Calculated properties

According to SCAN, Ni (Fm-3m) has a volume of the conventional unit cell (4 atoms) of 41.76 Å³.

At the DFT (PBE) level, KGdCr$_2$O$_6$ (P4/mmm, tetragonal) shows a volume of the conventional unit cell of 111.3 Å³ and a number of atoms in the cell of 10.

At the optB88-vdW level, CrBr3 (R-3) shows a volume of the conventional unit cell (hexagonal axes) of 641.5 Å³ and a number of formula units Z of 6.

According to PET-OMAD-S (machine-learned potential), Ga2AlN2As (Cm) has a volume of the conventional unit cell of 168.4 Å³ and a number of formula units Z of 2.

At the r2SCAN meta-GGA level, Sc$_2$Fe$_2$Ge$_2$C (C2/m, monoclinic) shows a volume of the conventional unit cell (Z = 2) of 206.6 Å³.

According to r2SCAN meta-GGA, EuCd$_2$P$_2$ (P$\bar{3}$m1, trigonal) has a volume of the conventional unit cell (Z = 1) of 115.3 Å³.

At the PET-MAD-S 1.6 (machine-learned potential) level, β-sodium disulfide (P6$_3$/mmc, hexagonal) shows a volume of the conventional unit cell of 175.1 Å³ and a number of atoms in the cell of 8.

According to DFT (PBE), SrGa$_2$Al$_2$ (C2/m, monoclinic) has a volume of the conventional unit cell (Z = 4) of 444.0 Å³.

At the DFT (PBEsol) level, AuCu2Li (I-4m2) shows a volume of the conventional unit cell of 105.0 Å³ and a number of atoms in the cell of 8.

At the MS-B86bl level, NbAl (P6$_3$/mmc, hexagonal) shows a volume of the conventional unit cell (Z = 2) of 69.09 Å³.

At the SevenNet-l3i5 (machine-learned potential) level, LaY2O4I (P4/mmm) shows a volume of the conventional unit cell of 158.1 Å³ and a number of formula units Z of 1.

According to DFT (PBE), InAl$_4$Sb$_5$ (R3m, rhombohedral) has a volume of the conventional unit cell (hexagonal axes, 30 atoms) of 942.2 Å³.

At the r2SCAN meta-GGA level, Li$_2$HgBr$_4$ (I$\bar{4}$, tetragonal) shows a volume of the conventional unit cell of 409.0 Å³ and a number of formula units Z of 2.

According to r²SCAN+rVV10, La$_2$PbBi (Cmcm, orthorhombic) has a volume of the conventional unit cell (16 atoms) of 558.1 Å³.

At the r2SCAN meta-GGA level, Y$_6$Ir$_2$O (P2$_1$/c, monoclinic) shows a volume of the conventional unit cell of 424.3 Å³ and a number of formula units Z of 2.

At the r2SCAN meta-GGA level, ZrCoP (Pnma) shows a volume of the conventional unit cell (12 atoms) of 165.5 Å³.

According to r2SCAN meta-GGA, CaPtInSn (Amm2, orthorhombic) has a volume of the conventional unit cell (16 atoms) of 362.4 Å³.

According to MACE-MPA-0 (machine-learned potential), AlSb3Nb4O16 (P1) has a volume of the conventional unit cell (24 atoms) of 370.7 Å³ and a volume per atom of 15.45 Å³.

At the r2SCAN meta-GGA level, La$_4$Co$_2$Sn$_5$ (C2/m, monoclinic) shows a volume of the conventional unit cell of 590.3 Å³, a number of formula units Z of 2 and a volume per atom of 26.83 Å³.

According to PET-OMat-S (machine-learned potential), cobalt aluminide (P2$_1$3, cubic) has a volume of the conventional unit cell (8 atoms) of 96.98 Å³ and a volume per atom of 12.12 Å³.

According to r2SCAN meta-GGA, K2Sr8Si3S5 (Fmm2) has a volume of the conventional unit cell of 2171 Å³ and a number of formula units Z of 4.

At the PET-OMAD-S (machine-learned potential) level, Ga$_2$AlSb$_2$As (Cm, monoclinic) shows a volume of the conventional unit cell of 638.4 Å³, a number of atoms in the cell of 24 and a volume per atom of 26.60 Å³.

According to r²SCAN+rVV10, TlBiMgBr6 (P-31c) has a volume of the conventional unit cell (Z = 2) of 618.1 Å³ and a volume per atom of 34.34 Å³.

At the PET-OMat-S (machine-learned potential) level, L12 LuAl$_3$ shows a volume of the conventional unit cell of 74.41 Å³, a number of atoms in the cell of 4 and a volume per atom of 18.60 Å³.